## Y2NiOs3 (P63/mmc)
DFT-r2SCAN results
magnetic moment: 0.00 μB per formula unit

## Zn3FeN3 (Pm)
DFT-r2SCAN results
magnetic moment: 0.00 μB per formula unit

## GePt5Sc (P4/mmm, No. 123)
DFT (LDA) results
magnetic moment: 0.00 μB per formula unit

## Cl2S2V (P-1, No. 2)
r2SCAN+D4 results
magnetic moment: 0.00 μB per formula unit

## CuMoTi2 (P4/mmm, No. 123)
DFT-PBE results
magnetic moment: 0.00 μB per formula unit

## O5SnSr4 (P4/nmm, No. 129)
DFT-r2SCAN results
magnetic moment: 0.00 μB per formula unit

## Co3Si (Pm-3m)
DFT (LDA) results
magnetic moment: 1.22 μB per formula unit

## Al2Ba3Si2 (Immm, No. 71)
DFT-PBE results
magnetic moment: 0.00 μB per formula unit

## InFeGaF6 (C2)
DFT-PBEsol results
magnetic moment: 4.00 μB per formula unit

## MnPtS3Se (Cm, No. 8)
DFT-HSE06 results
remark: another spin order may be lower
magnetic moment: 3.01 μB per formula unit

## Hf4InN (P2/m, No. 10)
DFT-r2SCAN results
magnetic moment: 0.00 μB per formula unit

## Ca4Ga2N (I4_1/amd, No. 141)
DFT-r2SCAN results
magnetic moment: 0.00 μB per formula unit